DFT results

compound	space group	functional	mean atomic volume [Å³/atom]
Mg-Y-Sc compound MgYSc$_{4}$	P4/mmm	GGA-PBEsol	24.6